DFT results

According to DFT (PBEsol), Ti3Ir2Cu in P-3m1 has a conventional cell volume of 86.42 Å³, a number of atoms in the cell of 6 and a volume per atom of 14.40 Å³.

According to r2SCAN+U, CaCrF6 in R-3 has a conventional cell volume (hexagonal axes, Z = 3) of 343.0 Å³.

According to MS2, ordered CaS0.5Se0.5 in P4/mmm has a conventional cell volume (4 atoms) of 97.72 Å³.

At the DFT (r2SCAN) level, YPd3Al2 in P6_3/mmc shows a conventional cell volume (Z = 2) of 206.0 Å³.